| formula | symmetry | system | method | remark | result |
|---|---|---|---|---|---|
| AlMoTi | P3m1, No. 156 | - | EAM (force field) | - | Hill-averaged shear modulus GH 23.45 GPa; VRH Young's modulus 63.86 GPa; elastic tensor component C11 137.1 GPa; elastic tensor component C12 66.28 GPa; elastic tensor component C13 42.02 GPa; elastic tensor component C33 123.4 GPa |
| niobium oxide diiodide | C2, No. 5 | temperature: 300 | Boltzmann equation in PET-MAD, on a structure that the potential relaxed and DFT didn't | - | coherence fraction κC/κL at 300 K (MLIP, BTE) 1 %; relative contribution of four-phonon processes to the scattering of heat-carrying modes at 300 K, from the Boltzmann transport equation with a machine-learned potential 12 %; phonon MFP at 50% of cumulative κL at 300 K from the Boltzmann transport equation with an MLIP 39.8 nm |
| CdHgTe₂ | Pbam, No. 55 | - | r2SCAN+rVV10 | - | shear modulus 11 GPa; Young's modulus E 29 GPa |
| Cs₂F₆KSc | Fm3̄m, No. 225 | - | DFT-r2SCAN | - | V/N 19.3 Å³ per atom |
| Cs₂S₂Se₃ | P2₁2₁2₁, No. 19 | - | r2SCAN+rVV10 | - | largest Brillouin scattering figure of merit n⁷p²/ρv 3002 10⁻⁹ m² s/kg; mean refractive index change per unit pressure 114.33 10⁻³ per GPa; max. stress optical coefficient (SOC) 140.07 per TPa; maximum acousto-optic figure of merit M2 for longitudinal waves 368.14 10⁻¹⁵ s³/kg |
| B2 ruthenium aluminide | Pm3̄m, No. 221 | - | DFT-r2SCAN | without LO-TO splitting | highest-frequency Γ mode without LO–TO splitting 323 cm⁻¹ |
| SrCa3F8 | Pm-3m | +3% uniaxial strain along [111], other dimensions held | HSE06@PBE | - | calculated minimum vertical band gap 9.148 eV |
| AsCa₂Cl | R3̄m, No. 166 | - | DFT-PBEsol | - | low-frequency dielectric constant 15.5 |
| As₂K₃Tl₃ | P6̄2m, No. 189 | - | r2SCAN+rVV10 | - | density 5.51 g cm⁻³; ΔE vs. competing phases 65 meV/atom; cohesive energy per atom 2.29 eV atom⁻¹; DOS at EF 0.38 per eV per atom |
| Li4TiO4 | Cmcm | - | DFT-r2SCAN | - | density 2.61 g cm⁻³; ΔE vs. competing phases -5 meV/atom; cohesive energy per atom 5.07 eV atom⁻¹ |
| C₂H₄O₃Se | P1̄, No. 2 | - | r2SCAN+rVV10 | - | density 2.50 g cm⁻³; cohesive energy per atom 4.04 eV atom⁻¹ |
| P₂TaZr | P6₃/mmc, No. 194 | - | DFT-r2SCAN | - | magnetic moment per atom 0.00 μB per atom |
| As₂S | I2₁2₁2₁, No. 24 | - | DFT-r2SCAN | - | V/N 25.8 Å³ per atom |
| spinel cadmium indate | Fd3̄m, No. 227 | - | DFT-PBEsol | - | frequency of the lowest Γ-point optical mode (negative values denote imaginary frequencies) 81.59 cm⁻¹ |
| Ir₂TaZr | Cmcm, No. 63 | - | DFT-PBE | - | E_f -0.69 eV atom⁻¹ |
| MoW₂ | I4/mmm, No. 139 | - | DFT-r2SCAN | - | frequency of the lowest Γ-point optical mode (negative values denote imaginary frequencies) 149.4 cm⁻¹; phonon-induced electrical resistivity parallel to the basal plane at 300 K 5.509 micro-ohm cm; c-axis electron-phonon resistivity at 300 K 5.550 micro-ohm cm; λ 0.304; electron mean free path at 300 K 16.15 nm |